When K3FeO3 (C2/m) is calculated with r2SCAN+U, the stabilization energy of the most stable spin configuration found, collinear or not, relative to the trial's own configuration is 0.0 meV per magnetic atom, the stabilisation energy of non-collinear magnetic order at fixed crystal structure is 0.0 meV per magnetic atom, the energy gain of noncollinear order over the lowest collinear state is 0.0 meV per magnetic atom, the stabilisation energy of non-coplanar magnetic order with respect to the lowest-energy planar or collinear order is 0.0 meV per magnetic atom, the energy of the FM state above the lowest magnetic order (collinear or noncollinear) is 51 meV per magnetic atom and the magnetisation μ₀M with spins free to rotate is 0.00 T.